Calculated properties

Within r2SCAN, BaAu9Zn3 (C2/m) is found to have a states at the Fermi level of 0.28 per eV per atom. Within r2SCAN, Pd4CuAg3 (I4/mmm) is found to have a states at the Fermi level of 0.41 per eV per atom. Sr2Ag2BiAs (P-6m2) was studied in r2SCAN+rVV10, where its states at the Fermi level equals 0.017 per eV per atom. Within r2SCAN, Th2CP (R-3m) is found to have a states at the Fermi level of 0.41 per eV per atom. Within r2SCAN, Fe7GaN2 (Fm-3m) is found to have a states at the Fermi level of 0.62 per eV per atom. Within r2SCAN, HfNbCr (Imma) is found to have a states at the Fermi level of 0.84 per eV per atom. Ba2NiSb2 (Ibam) was studied in r2SCAN+rVV10, where its states at the Fermi level equals 0.85 per eV per atom. Ba2SrCu2 (P4/mbm) was studied in r2SCAN, where its states at the Fermi level equals 0.51 per eV per atom.